First-principles data

| compound | symmetry | system | theory | remark | result |
|---|---|---|---|---|---|
| Zn4P6ON12 | I-43m, #217 | oxygen-on-nitrogen antisite | r2SCAN with HSE06 band edges | - | charge-state transition level (+/0) referenced to the VBM 3.70 eV; charge-state transition level (+/0) under the CBM 0.94 eV |
| CaSc2O4 | Fd-3m | Zr on Sc's site | r2SCAN with HSE06 band edges | further charges may be stable | number of unpaired electrons in the +1 charge state 0.00; number of unpaired electrons in the 0 charge state 1 |
| TiN(100)/BaO(100) | - | - | r2SCAN+rVV10 with HSE06 band edges | this method failed a lab check: a barrier's change between two metals on one substrate | electron barrier height 0.0476 eV; hole barrier height 3.18 eV |
| Mg2HgCdSe4 | P3 | - | MS0 | - | effective mass of electrons 0.12 mₑ |
| barium niobium sulfide (Ba11Nb6S28) | P1, #1 | - | r2SCAN+rVV10 | - | ratio of bulk modulus to shear modulus 2.41; compressional wave velocity 3.99 km/s; sound velocity vT (shear mode) 2.06 km/s; average sound speed v_avg 2.31 km/s; Debye temperature TD 234 K; minimal lattice thermal conductivity (k_min) 0.52 W m-1 K-1 |
| La4PN2Te2 | C2/m, #12 | - | r2SCAN+rVV10 | - | energy separation to the next valence band of the same spin 0.00 eV |
| RbK4AgO2Te | P4/mmm, #123 | - | r2SCAN meta-GGA | - | highest Gamma-point phonon wavenumber of the calculated cell 534.5 1/cm; mixing enthalpy with respect to P4/mmm Rb5AgO2Te and P4/mmm K5AgO2Te 0.889 meV per atom |
| Nb3B4(001) on top of CsPbCl3(110), lattice match 2 | - | - | r2SCAN+rVV10 | this method failed a lab check: work of separation | interfacial work of separation 1.47 J/m2 |
| Mg-Pt-Ga compound MgPt2Ga | I4/mmm, #139 | - | r2SCAN meta-GGA | - | a 4.056 Å; lattice parameter c 7.261 Å |
| Si/Si0.9375Ge0.0625 on Si0.5Ge0.5(001) | - | - | HSE06 with spin–orbit coupling | - | conduction-band edge of Si0.9375Ge0.0625 above that of Si 0.0466 eV; valence-band edge of Si above that of Si0.9375Ge0.0625 -0.0298 eV; theoretical band gap Eg of Si 0.793 eV; theoretical band gap Eg of Si0.9375Ge0.0625 0.809 eV |
| lithium samarium dysprosium sulfide (Li3Sm2DyS6) | C2/m, #12 | - | r2SCAN meta-GGA | - | effective mass of electrons 0.47 mₑ |
| Sb4(P2Se6)3 | P21/c, #14 | oxygen incorporated on the selenium sublattice, Wyckoff site 4e at 0.43, 0.14, 0.38, growth conditions giving the lowest defect formation energy | r2SCAN+rVV10 with HSE06 band edges | further charges may be stable | formation energy at the VBM for charge state +1 0.60 eV; formation energy at the VBM for charge state 0 0.64 eV; formation energy at the VBM for charge state -2 3.94 eV |
| Si(111) contacted by Hf3Si2, with segregated Ag | - | - | r2SCAN with HSE06 band edges | this method failed its lab check | electron barrier height 0.48 eV; hole barrier height 0.64 eV |
| ordered ZnSe0.75S0.25 | R3m, #160 | - | HSE06 hybrid DFT | - | net spin moment 0.00 Bohr magnetons per atom |
| Sr-Ca-Pd-Bi compound Sr2CaPd4Bi3 | P-4m2, #115 | - | r2SCAN+rVV10 | - | plasma frequency ωp 3.20 eV; Fermi-surface rms average of vF 4.71 ×10⁵ m/s; λ × ρ0 23.2 ×10⁻¹⁶ Ω m²; minimum plasma frequency 2.45 eV; max. plasma freq. 3.52 eV; best-axis ρλ 18.7 ×10⁻¹⁶ Ω m² |
| MgPTe3 | C2/m | - | r2SCAN+rVV10 | - | formation energy from the elements -0.38 eV per atom |
| K2Pb2Ge2O7 | P-3 | - | r2SCAN meta-GGA | - | in-plane (ab) hole effective mass 6.8 mₑ; hole mass parallel to the c-axis 1.7 mₑ |
| scandium iridium oxide (ScIrO4) | P21/c, #14 | - | HSE06 hybrid DFT | - | theoretical direct band gap 1.34 eV |
| HfRu(100) on top of TiN(100) | - | - | r2SCAN+rVV10 | - | interfacial work of separation 2.94 J/m2; minimum atom–atom distance between film and substrate 2.17 Å; work function difference (HfRu minus TiN) 1.31 eV |
| Ag3SbTe3 | R-3, #148 | - | r2SCAN+rVV10 | - | shear elastic modulus 18 GPa; Young's modulus (Y) 47 GPa |
| scandium(III) phosphate | P21/c, #14 | - | WC | - | harmonic average of the effective mass of holes over crystal directions 1.145 mₑ |
| C6H2Br2N2O | P212121, #19 | - | r2SCAN+rVV10 | - | nearest-neighbour bond length d(C–H) 1.08 Å; nearest-neighbour bond length d(C–N) 1.32 Å; nearest-neighbour bond length d(O–N) 1.36 Å; shortest C–C distance 1.37 Å; nearest-neighbour bond length d(C–Br) 1.87 Å |
| Hf3GeCN | P-3m1, #164 | - | r2SCAN meta-GGA | - | reflectance at 450 nm 53 %; reflectance at 550 nm 59 %; reflectance at 633 nm 58 %; reflectance at 650 nm 58 % |
| V-Ni-Pt compound VNi4Pt4 | I4/mmm, #139 | - | r2SCAN meta-GGA | - | shear elastic modulus 104 GPa; Young's modulus (Y) 272 GPa; ν 0.31; crystal density 15.2 g/cm^3; bulk modulus −V(∂P/∂V) 242 GPa; universal anisotropy index A^U 0.45 |
| SrSnF6 | R-3 | - | r2SCAN meta-GGA | doubtful | harmonic average of the effective mass of holes over crystal directions 6.617 mₑ |
| GaAl2N2As | P3m1, #156 | +0.75% equibiaxial strain in (10-10) | DFT (PBEsol) | - | DOS near EF (about ±0.4 eV) 0.157 states/eV per atom; E(ε) − E(0) 1.222 meV per atom; ⟨σ∥⟩ (tension positive) 1.908 GPa |
| Cu2InGaSe4 | I-4 | -1% uniaxial strain along [110] | DFT (PBEsol) | - | lowest optical phonon frequency at Γ (imaginary shown as negative) 58.70 1/cm |
| PtGe2Te2Se2 | C2/m | - | r2SCAN+rVV10 | - | E above hull 61 meV per atom; E_coh 3.81 eV per atom; crystal density 7.06 g/cm^3; ΔHf (incl. SOC) -0.276 eV per atom |
| six-layer hexagonal barium ruthenium trioxide | - | - | r2SCAN meta-GGA | - | pressure dependence ∂νi/∂P of the highest-frequency vibration 9.7 cm-1/GPa; Grüneisen constant of the highest-frequency vibration 2.24; K 147 GPa |
| TaMo3CN | Imm2, #44 | - | PET-OMAD-S (machine-learned potential) | - | lowest optical phonon frequency at Γ (imaginary shown as negative) 130.8 1/cm |
| clinopyroxene magnesium metagermanate | - | - | r2SCAN+rVV10 | - | net spin moment 0.00 Bohr magnetons per atom |
| BaSrTi2N4 | P4mm | - | HSE06 with spin–orbit coupling | - | S (undoped, 900 K) -491 uV/K |